Calculated properties

## EuZrS₃ (europium zirconium sulfide) (#62)
r²SCAN results
remark: may be too low, without LO-TO splitting
highest lattice vibrational frequency: 398 1/cm